{"compound": "ScSnO", "space_group": "P4/nmm", "method": "MACE-MPA-0 (machine-learned potential)", "conventional cell volume (Z = 2) [Å³]": 109.8}
{"compound": "CSi3", "space_group": "P-6m2", "method": "rMS-RPBEl", "volume of the unit cell (Z = 2) [Å³]": 120.1}
{"compound": "V3B8", "space_group": "C2/m", "method": "PBEsol", "volume of the unit cell [Å³]": 168.3, "number of atoms in the cell": 22, "volume per atom [Å³]": 7.650}
{"compound": "BaAuSn", "space_group": "P-6m2", "method": "r2SCAN", "unit cell volume [Å³]": 94.22, "number of atoms in the cell": 3}
{"compound": "Sn2GeSi4", "space_group": "R3m", "method": "PBE", "volume of the unit cell (hexagonal axes, 42 atoms) [Å³]": 1045}
{"compound": "CuBS2", "space_group": "I-42d", "method": "B3LYP", "unit cell volume (16 atoms) [Å³]": 236.5}
{"compound": "Sc2AuZnGe2", "space_group": "Pmm2", "method": "MACE-MPA-0 (machine-learned potential)", "unit cell volume (6 atoms) [Å³]": 110.3}
{"compound": "CoIrTe4", "space_group": "P2/m", "method": "r2SCAN+rVV10", "unit cell volume [Å³]": 140.9, "number of atoms in the cell": 6}
{"compound": "LuBiSc2O6", "space_group": "R32", "method": "MACE-MPA-0 (machine-learned potential)", "cell volume (hexagonal axes) [Å³]": 389.3, "number of atoms in the cell": 30, "volume per atom [Å³]": 12.98}
{"compound": "Sc2TeO6 (scandium tellurate)", "space_group": "P321", "method": "r2SCAN", "cell volume (Z = 3) [Å³]": 319.7}
{"compound": "Cu6CrMn2F18", "space_group": "P-3m1", "method": "PBE+U", "volume of the conventional unit cell (Z = 1) [Å³]": 340.5}
{"compound": "Y2Cu6Zn11", "space_group": "R-3m", "method": "r2SCAN", "cell volume (hexagonal axes) [Å³]": 833.9, "number of formula units Z": 3}
{"compound": "Al3In", "space_group": "I4/mmm", "method": "PET-MAD-S 1.6 (machine-learned potential)", "cell volume V [Å³]": 146.0, "number of formula units Z": 2, "volume per atom [Å³]": 18.25}
{"compound": "ZnHOF", "space_group": "Pmn2_1", "method": "r2SCAN", "unit cell volume [Å³]": 71.92, "number of formula units Z": 2, "volume per atom [Å³]": 8.990}
{"compound": "YNiZn4", "space_group": "P-6m2", "method": "LDA", "unit cell volume [Å³]": 88.79, "number of formula units Z": 1}
{"compound": "ScMg3Zn8", "space_group": "P3m1", "method": "r2SCAN", "unit cell volume [Å³]": 193.6, "number of formula units Z": 1}